Simulation summary

According to PET-MAD-S 1.6 (machine-learned potential), Ta2Nb3N5 in R-3m has a unit-cell volume (hexagonal axes) of 323.2 Å³ and a number of formula units Z of 3. At the rev-vdW-DF2 level, GaBNSb in No. 25 shows a unit-cell volume of 68.20 Å³, a number of formula units Z of 1 and a volume per atom of 17.05 Å³. At the rev-vdW-DF2 level, BaCu in P63/mmc shows a unit-cell volume (8 atoms) of 276.1 Å³. At the MACE-MPA-0 (machine-learned potential) level, Rb₂TeBr₆ in No. 225 shows a unit-cell volume of 1382 Å³ and a number of atoms in the cell of 36. At the DFT-r2SCAN level, Fe₂Pt₂PdMn₃ in No. 12 (remark: doubtful: it relaxed to a cell whose proportions differ from the given one's by over 8%) shows a unit-cell volume (16 atoms) of 231.4 Å³ and a volume per atom of 14.46 Å³. According to DFT-r2SCAN, BeZnSiGeAs₄ in No. 5 has a unit-cell volume (Z = 6) of 993.2 Å³. At the PET-MAD-S 1.6 (machine-learned potential) level, ordered BaSi₀.₅Ge₀.₅F₆ in No. 12 shows a unit-cell volume (32 atoms) of 430.7 Å³. At the DFT-PBE level, Sr3V7B2 in P63/mmc shows a unit-cell volume of 444.5 Å³ and a number of atoms in the cell of 24. At the DFT-HSE06 level, SrSF6 in C2/m shows a unit-cell volume of 281.0 Å³, a number of atoms in the cell of 16 and a volume per atom of 17.56 Å³. According to PET-OMat-S (machine-learned potential), CuRu₄Ni₃ in No. 10 has a unit-cell volume of 101.0 Å³, a number of formula units Z of 1 and a volume per atom of 12.62 Å³. According to BEEF-vdW, beta-SrCN2 in R-3m has a unit-cell volume (hexagonal axes) of 213.2 Å³ and a number of formula units Z of 3. At the DFT-PBEsol level, Ag₂AlGaSe₂Te₂ in No. 5 shows a unit-cell volume of 430.7 Å³, a number of formula units Z of 2 and a volume per atom of 26.92 Å³. According to MS2, LaGa₃Al₂ in No. 164 has a unit-cell volume of 118.8 Å³, a number of formula units Z of 1 and a volume per atom of 19.80 Å³. At the PET-OMat-S (machine-learned potential) level, corundum-type Ti₂O₃ shows a unit-cell volume (hexagonal axes, 30 atoms) of 317.6 Å³ and a volume per atom of 10.59 Å³. According to AM05, K₂EuSiSe₅ in No. 14 has a unit-cell volume of 1014 Å³, a number of formula units Z of 4 and a volume per atom of 28.18 Å³. At the r2SCAN+rVV10 level, Ba₃CaTe₂S₃ in No. 176 shows a unit-cell volume of 556.7 Å³ and a number of formula units Z of 2. According to DFT-PBEsol, Mg₂BeHgZn₂Te₄S₂ in No. 1 has a unit-cell volume (Z = 1) of 312.1 Å³. According to DFT-PBEsol, EuMn2Sb2 in P-3m1 (remark: not the ground state) has a unit-cell volume (Z = 1) of 115.9 Å³. At the r2SCAN+rVV10 level, Ca₂Mn₃O₈ in No. 166 shows a unit-cell volume (hexagonal axes) of 446.9 Å³ and a number of atoms in the cell of 39. At the DFT-PBEsol level, Zr2NiSi2 in P4/mbm shows a unit-cell volume of 157.6 Å³, a number of atoms in the cell of 10 and a volume per atom of 15.76 Å³. According to SCAN, YAu₂Al in No. 225 has a unit-cell volume of 307.1 Å³ and a number of formula units Z of 4. According to DFT-HSE06, TlAlPAs in No. 115 has a unit-cell volume (8 atoms) of 198.9 Å³. At the DFT-PBEsol level, ZrNbC₂ in No. 194 shows a unit-cell volume (8 atoms) of 94.24 Å³. At the PET-OMAD-S (machine-learned potential) level, GaSb in P63/mmc shows a unit-cell volume of 93.93 Å³ and a number of formula units Z of 2.